DFT results

When Pm on Zr's site in Fr2ZrW3O12 (space group C2) (in the growth that favours it most) is calculated with r2SCAN with HSE06 band edges, the formation energy with the Fermi level at midgap is 1.35 eV. We ran r2SCAN+U shifted to the HSE06 gap on FeSb2O4 (space group P42/m) and found that its long-wavelength refractive index is 2.15, its optical permittivity ε_opt is 4.63, its real part of the complex refractive index at 589 nm is 2.27, its Δn(λ → ∞) is 0.053, its birefringence at 589 nm is 0.079 and its threshold energy for direct absorption of 1 per micrometer is 2.63 eV. When Sr4SnPbO8 (space group C2/m) is calculated with SG4, the calculated Eg (direct) is 2.197 eV. When a H interstitial (Hᵢ) in Rb₂ThF₆ (space group P-62m, no. 189) is calculated with hybrid DFT (HSE06), the (+/−) level relative to the valence band maximum is 6.07 eV and the (+/−) level's depth below the conduction band minimum is 2.66 eV. We ran r2SCAN+rVV10 on CsRb₄NaBi₂ (space group P-6m2, no. 187) and found that its E_form is -0.45 eV per atom. We ran DFT (r2SCAN) on a random alloy of Ni1.5Rh0.5Ge (space group Pnma) and found that its mean atomic volume is 12.3 Å³ per atom. We ran r2SCAN+rVV10 on KCaAsI₆ (space group P312, no. 149) and found that its mh (∥ ab) is 5.0 mₑ and its mh* along c is 3.6 mₑ. When Pt₈ZnAl₂ (space group C2/m, no. 12) is calculated with DFT (r2SCAN), the Drude plasma frequency is 3.47 eV, the vF,rms is 3.41 ×10⁵ m/s, the ρ0λ product is 16.2 ×10⁻¹⁶ Ω m², the min. plasma freq. is 3.14 eV, the ħω_p (max) is 3.94 eV and the figure of merit ρλ along the optimal transport axis is 13.7 ×10⁻¹⁶ Ω m². We ran DFT (r2SCAN) on InIr₄Se₈ (space group F-43m, no. 216) and found that its lightness (L*) is 67, its a* is 0.00, its CIE 1976 b* coordinate is 0.00 and its chroma in the CIE L*a*b* colour space is 0.00. We ran hybrid DFT (HSE06) on NaTl₂MnCl₆ (space group I4/m, no. 87) and found that its largest magnitude of the magnetisation integrated over one Mn-centred atomic sphere is 3.71 μ_B. When potassium dithioferrate (space group C2/c, no. 15) is calculated with DFT (r2SCAN), the Vzz(K) is 0.70 ×10²¹ V/m², the K quadrupolar asymmetry parameter ηQ is 0.27, the magnitude of the K quadrupole coupling constant is 1.03 MHz, the frequency of the uppermost K NQR line is 0.520 MHz, the Vzz(Fe) is -2.17 ×10²¹ V/m² and the Fe quadrupolar asymmetry parameter ηQ is 0.46. When the (102) surface of CuAgAu₂ (space group P4/mmm, no. 123) is calculated with DFT (r2SCAN), the surface energy γ is 1.01 J m⁻². We ran MACE-MPA-0 (machine-learned potential) on a neutral C-site vacancy (V_C) (next to 5 Hf and 1 Zr) in Hf₃Zr₂C₂N₃ (space group I4mm, no. 107) (50-atom cell, from the pure elements) and found that its formation energy E_f is 2.15 eV. When iridium-193 Mössbauer spectra of La₂TaIr₃ (space group R-3m, no. 166) is calculated with DFT (r2SCAN), the Ir isomer shift relative to Ir metal is 1.24 mm/s. We ran r2SCAN+rVV10 on Y₂MgTe₄ (space group C2/m, no. 12) and found that its specific heat capacity at constant volume cV (T = 298 K) is 0.237 J g⁻¹ K⁻¹. We ran DFT (r2SCAN) on MoFeGa (space group P-62m, no. 189) and found that its avg. Bader charge (Mo) is 0.29 e, its avg. Bader charge (Fe) is -0.15 e and its avg. Bader charge (Ga) is -0.14 e. When Ba₃Pt₄In₂Ga₂ (space group P-3m1, no. 164) is calculated with DFT (r2SCAN), the In 5p orbital occupancy per atom is 1.9, the EF-referenced center of mass of the occupied In 5p partial DOS is -3.39 eV, the Ga 4s orbital occupancy per atom is 1.6, the EF-referenced center of mass of the occupied Ga 4s partial DOS is -6.26 eV, the Ga 4p orbital occupancy per atom is 2.3 and the EF-referenced center of mass of the occupied Ga 4p partial DOS is -2.52 eV. When Hf₄MnIn₃ (space group P4/mmm, no. 123) is calculated with DFT (r2SCAN), the average interband contribution to Im(ε) in the 800–2500 nm range is 32. When Pu₄SO₃F₄ (space group I-42m, no. 121) is calculated with BEEF-vdW, the largest local magnetic moment (spin contribution) is 5.016 μ_B. When the (100) surface of WFeB (space group Pnma, no. 62) (outermost layer B, subsurface Fe) is calculated with DFT (r2SCAN), the WF is 5.03 eV. We ran r2SCAN+U+rVV10 on Tl₂MoBr₆ (space group I4/m, no. 87) and found that its Tl 6s orbital occupancy per atom is 2.0, its centroid of the occupied Tl 6s PDOS (E_VBM = 0) is -3.47 eV, its Tl 6p orbital occupancy per atom is 0.8, its Mo 4d orbital occupancy per atom is 4.6, its centroid of the occupied Mo 4d PDOS (E_VBM = 0) is -3.16 eV and its Br 4p orbital occupancy per atom is 5.3. We ran DFT (r2SCAN) on coesite (SiO2) (space group C2/c) (-1% biaxial strain in the (100) plane) and found that its strong-absorption edge at α = 10 × 10⁴ cm⁻¹ is 8.452 eV, its reflectance at 589 nm is 5.184 %, its real part of the complex refractive index at 589 nm is 1.590, its k (589 nm) is 0.000, its real part of the complex refractive index at 193 nm is 1.728 and its k (193 nm) is 0.000. Measurements on unstrained SiO2 (coesite, monoclinic, C2/c) find a refractive index of 1.599 (at 589 nm). We ran DFT (PBEsol) on Y2BC2 (space group I4/mmm) and found that its magnetization M is 0.00 μ_B/atom. When BaAuSn₂Ge (space group I4mm, no. 107) is calculated with DFT (r2SCAN) (remark: metallic, and in good metals electrons carry most of the heat), the B/G is 1.98, the speed of sound (longitudinal) is 3.52 km/s, the speed of sound (transverse waves) is 1.94 km/s, the average sound speed v_avg is 2.16 km/s, the Debye temperature θD is 216 K and the minimum lattice contribution to the thermal conductivity is 0.46 W/mK.